First-principles data

| Crystal | Symmetry | System | Functional | Seebeck coefficient calculated with AMSET at 300 K and a hole concentration of 10¹⁹ cm⁻³ [μV/K] | (S²σ)_max for hole doping (AMSET, T = 300 K) [μW/(cm K²)] | p-type zT_max at 300 K for an assumed κ_lat |
|---|---|---|---|---|---|---|
| orthorhombic Ca4SbBr5 | Cmmm, No. 65 | temperature: 300, bands: hse06, carriers: holes, doping: 19 | AMSET (r²SCAN's bands fitted to HSE06's, with spin-orbit coupling) | 304 | 8.4 | 0.21 |